Computed values

LiSiON [Pca21], at 600 K / r²SCAN / frequency at which the normalised accumulated lattice thermal conductivity reaches 50%: 123 cm-1 / frequency at which the normalised accumulated lattice thermal conductivity reaches 90%: 410 cm-1
FeCrV4O12 [C2], at 300 K / r2SCAN+U / frequency at which the normalised accumulated lattice thermal conductivity reaches 50%: 56 cm-1 / frequency at which the normalised accumulated lattice thermal conductivity reaches 90%: 144 cm-1
AlHoO₃ perovskite, temperature: 300 K / r²SCAN / frequency at which the normalised accumulated lattice thermal conductivity reaches 50%: 73 cm-1 / frequency at which the normalised accumulated lattice thermal conductivity reaches 90%: 302 cm-1
Sr3CoInO6 [R-3c], at 600 K / r2SCAN+U / frequency at which the normalised accumulated lattice thermal conductivity reaches 50%: 63 cm-1 / frequency at which the normalised accumulated lattice thermal conductivity reaches 90%: 178 cm-1
Cu3(CO3)2(OH)2 [P21/c], at 300 K / r²SCAN / frequency at which the normalised accumulated lattice thermal conductivity reaches 50%: 48 cm-1 / frequency at which the normalised accumulated lattice thermal conductivity reaches 90%: 123 cm-1
beta-NiC₂O₄, temperature: 300 K / r2SCAN+U / frequency at which the normalised accumulated lattice thermal conductivity reaches 50%: 88 cm-1 / frequency at which the normalised accumulated lattice thermal conductivity reaches 90%: 211 cm-1
magnesium indium rhodium oxide (MgInRhO₄) [No. 91], temperature: 300 K / r²SCAN / frequency at which the normalised accumulated lattice thermal conductivity reaches 50%: 62 cm-1 / frequency at which the normalised accumulated lattice thermal conductivity reaches 90%: 121 cm-1
HfNF [No. 14], temperature: 300 K / r²SCAN / frequency at which the normalised accumulated lattice thermal conductivity reaches 50%: 82 cm-1 / frequency at which the normalised accumulated lattice thermal conductivity reaches 90%: 553 cm-1